[GGA-PBEsol] Sn3Si in P3m1: cell volume = 122.9 Å³, number of atoms in the cell = 4, volume per atom = 30.73 Å³
[r²SCAN] Ba2ScAgO4 in P4/mmm: conventional cell volume = 143.4 Å³, number of formula units Z = 1
[GGA-PBEsol] bct-boron nitride: unit cell volume (8 atoms) = 49.19 Å³, volume per atom = 6.149 Å³
[vdW-DF3-opt2] beta-nickel monoaluminide: unit cell volume (2 atoms) = 23.78 Å³